First-principles data

NbZn2Al (space group #123)
functional: PBEsol+DMFT
coefficient of the T-linear term in the electronic heat capacity: 2.384 mJ/(mol K²)

CuSnS3 (space group P21/m)
functional: PBEsol+DMFT
coefficient of the T-linear term in the electronic heat capacity: 3.590 mJ/(mol K²)